First-principles data

crystal, space group, theory, remark, result, lab value
Cs2Rb3OsO6, C2/m, hybrid DFT (HSE06), -, computed least direct gap 1.35 eV, -
HgCoPu2O8, Cmmm, r2SCAN+U, -, computed least direct gap 0.75 eV; computed band gap with spin-orbit coupling 0.63 eV, -
Pt2O2F3, C2/c, hybrid DFT (HSE06), -, computed least direct gap 0.66 eV, -
Cu2GaAlSe2S2, C2, DFT (r2SCAN), -, computed least direct gap 1.34 eV, -
Ag2CoBr4, I-42m, r2SCAN+U+rVV10, -, computed least direct gap 2.38 eV, -
GaSnON, Pca21, hybrid DFT (HSE06), -, computed least direct gap 2.70 eV; computed band gap with spin-orbit coupling 2.69 eV; computed least direct gap with spin-orbit coupling 2.69 eV, -
CsLiCoI4, P21/m, r2SCAN+U+rVV10, -, computed least direct gap 1.93 eV; computed band gap with spin-orbit coupling 1.85 eV, -
ordered Li2Ge0.5Si0.5O3, C2, hybrid DFT (HSE06), -, computed least direct gap 7.45 eV; computed band gap with spin-orbit coupling 7.21 eV, -
Cu2GeTeS2, Imm2, hybrid DFT (HSE06), -, computed least direct gap 1.27 eV; computed band gap with spin-orbit coupling 1.07 eV; density 5.10 g/cm³; energy above competing phases 7 meV/atom, -
Tb2O2Te, I4/mmm, hybrid DFT (HSE06), 4f levels left out, computed least direct gap 2.97 eV; computed band gap with spin-orbit coupling 1.75 eV; computed least direct gap with spin-orbit coupling 2.69 eV, -
Rb2VBr2Cl4, I4/mmm, hybrid DFT (HSE06), -, computed least direct gap 1.99 eV, -
RbLiCeBr6, P-31c, hybrid DFT (HSE06), -, computed least direct gap 2.69 eV; computed band gap with spin-orbit coupling 2.44 eV; computed least direct gap with spin-orbit coupling 2.44 eV, -
Ag2In2SiS6, Cc, GW (G₀W₀@r2SCAN), -, computed least direct gap 2.33 eV; quasiparticle weight at valence top 0.76; quasiparticle weight at conduction bottom 0.80; computed band gap with spin-orbit coupling 2.33 eV; computed least direct gap with spin-orbit coupling 2.33 eV, "optical gap = 2.06 eV (single crystal, 200 K)"
C7H9N3O, P21/c, r2SCAN+rVV10, -, computed least direct gap 3.15 eV, -
C24H16Cl4Hg2N6, P-1, hybrid DFT (HSE06), -, computed least direct gap 3.11 eV; computed band gap with spin-orbit coupling 3.11 eV; computed least direct gap with spin-orbit coupling 3.11 eV, -
MgMo2O2(PO4)2, P-1, hybrid DFT (HSE06), -, computed least direct gap 1.94 eV, -